Simulation summary

Task: estimate the r2SCAN result for CaNi₄Ir₂ (I4/mmm, No. 139).
Answer: Ni-site μ_spin magnitude (incl. SOC) 0.23 μB

Q: What does HSE06 give for PNO (Cc, No. 9) (+3% biaxial strain parallel to (001), zero out-of-plane strain)?
A: The calculated band gap is 6.62 eV.

Q: What does DD-RSH-CAM give for a Vac_S center in TbHo₃S₆ (P2₁/m, No. 11) (2e site (0.11, 0.25, 0.96)) (remark: further charges may be stable; 4f levels left out)?
A: The (+2/+1) defect level above the top of the valence band is 2.04 eV, the (+2/+1) defect level below the bottom of the conduction band is 0.15 eV, the (+1/0) defect level above the top of the valence band is 2.16 eV and the (+1/0) defect level below the bottom of the conduction band is 0.04 eV.

Q: What does r2SCAN give for RuPS (P2₁, No. 4)?
A: The ΔE(VB1–VB2) is 0.00 eV.

Task: estimate the r2SCAN+rVV10 result for Ba₂CdUS₆ (C2/m, No. 12).
Answer: occupied U 5f band centre relative to the VBM -1.27 eV, number of electrons in occupied 3p states per S atom 4.8 and occupied S 3p band centre relative to the VBM -1.75 eV

Q: What does r2SCAN give for GdNpPO (Pmc2₁, No. 26)?
A: The EFG Vzz (Gd) is 17.8 ×10²¹ V/m², the gadolinium electric field gradient (EFG) asymmetry parameter is 0.53, the unsigned quadrupole coupling constant (QCC) of Gd is 546 MHz, the highest Gd NQR frequency is 285 MHz, the EFG Vzz (P) is 0.60 ×10²¹ V/m² and the phosphorus electric field gradient (EFG) asymmetry parameter is 0.65.

Q: What does PBEsol give for the (001) surface of Mo (Pm-3n) (10.6 Å film)?
A: The surface energy σ is 3.16 J/m2.
When Mo (phase not stated) is measured, the mean surface energy is 2.63 J/m² (at melting point, in vacuum, zero creep).

Q: What does HSEsol give for GdSnN (P4/nmm, No. 129) (under 1 GPa)?
A: The lowest zone-centre optic mode frequency (negative when imaginary) is 26.71 1/cm.